Cs2BiCuBr6 in Fm-3m by r²SCAN → unit cell volume (Z = 4) 1351 Å³, volume per atom 33.78 Å³
GaAuSe2 in P-4m2, No. 115 by SevenNet-l3i5 (machine-learned potential) → volume of the unit cell (Z = 1) 103.6 Å³
Ga7P2As3Sb2 in R3m, No. 160 by GGA-PBEsol → unit cell volume (hexagonal axes, Z = 3) 988.4 Å³
LiLa2RuO6 in P21/c by GGA-PBEsol (remark: not the ground state) → cell volume (Z = 2) 240.9 Å³
SiN2O7 in P6_3/m, No. 176 by MACE-MPA-0 (machine-learned potential) → volume of the unit cell (20 atoms) 203.8 Å³
rock-salt TiN in Fm-3m by r2SCAN+rVV10 → volume of the unit cell 75.79 Å³, number of formula units Z 4
Rh3Th in Pm-3m, No. 221 by optB88-vdW → unit cell volume 70.68 Å³, number of atoms in the cell 4
CsYO2 in P6_3/mmc, No. 194 by MACE-MPA-0 (machine-learned potential) → unit-cell volume (8 atoms) 171.3 Å³
Sn3SeTe2 in P-3m1 by PET-MAD-S 1.6 (machine-learned potential) → unit cell volume 184.8 Å³, number of formula units Z 1
Mo2Se3Te in Pm by rVV10 → unit cell volume (6 atoms) 138.6 Å³, volume per atom 23.10 Å³
MoZrN2 in P3m1, No. 156 by r²SCAN → unit-cell volume 133.0 Å³, number of formula units Z 3
IrSrGe in P4/nmm, No. 129 by r2SCAN+rVV10 → volume of the unit cell 143.7 Å³, number of formula units Z 2